Calculated properties

[r2SCAN+rVV10] GaSbTe₂ (No. 166): N(E_F) with SOC = 0.04 per eV per atom
[PBEsol with spin–orbit coupling] η-AuSn₄ (No. 68): λ = 0.71, percentage of the electron-phonon coupling constant λ from the three lowest branches = 26 %, SC transition temperature (Tc) = 2.1 K, T_c^aniso = 2.1 K, McMillan T_c = 2.3 K, Allen–Dynes T_c = 2.4 K; vs lab value: AuSn4 (orthorhombic, Aea2): superconducting temperature 2.38 K
[r2SCAN+D3(BJ)] iron sulfide FeS (No. 129), +2% [100] uniaxial strain, lateral dimensions fixed: lowest zone-centre optic mode frequency (negative when imaginary) = 258.5 1/cm
[DFT-r2SCAN] hafnium zirconium titanium oxide HfZr₂TiO (No. 123): Drude plasma frequency = 4.50 eV, rms band velocity at the Fermi level = 3.78 ×10⁵ m/s, λ × ρ_0 = 9.86 ×10⁻¹⁶ Ω m², smallest intraband plasma frequency = 4.19 eV, largest principal plasma frequency = 4.66 eV, best-axis ρλ = 9.33 ×10⁻¹⁶ Ω m²
[DFT-r2SCAN] gold indium titanium telluride Au₃InTiTe₄ (No. 215) (remark: signs depend on the cell's orientation): second-order nonlinear coefficient d14 = -145 pm/V
[r2SCAN+rVV10] C₁₇H₁₉IN₂O (No. 2): first-neighbor distance r(C–H) = 1.08 angstrom, first-neighbor distance r(C–O) = 1.24 angstrom, first-neighbor distance r(C–N) = 1.35 angstrom, shortest C–C bond length = 1.37 angstrom, first-neighbor distance r(C–I) = 2.11 angstrom
[r2SCAN+rVV10 with HSE06 band edges] Ag3NbSe2S2 (Cmm2), F on S's site: ZPL (h⁺ capture at q = 0) = 1.19 eV, Franck–Condon shift for hole capture at charge 0 = 0.43 eV, mean phonon energy of the q → q + 1 hole-capture transition with q = 0 = 25 meV, Huang–Rhys factor (lower bound) for hole capture in the 0 charge state = 16.9, classical NMP hole-capture barrier (initial charge state 0) = 0.34 eV, peak photon energy emitted if hole capture by the 0 charge state is radiative = 0.76 eV
[DFT-HSE06] Si, carbon interstitial defect neighboring substitutional zinc (remark: Zn_Si–C_i(0) can rearrange into a lower defect; Zn_Si–C_i(0) has rearranged away from the named sites; the host may rearrange around Zn_Si–C_i(0); Zn_Si–C_i can rearrange into a lower defect): association energy (energy cost of separating the pair) for Zn_Si⁻¹ + Cᵢ⁺¹ → (Zn_Si–Cᵢ)⁰ = 1.73 eV